First-principles data

| Compound | Space group | Functional | Electron-phonon coupling constant λ (r2SCAN) |
|---|---|---|---|
| V₂RhC | P6₃/mmc | linear response in r2SCAN | 0.44 |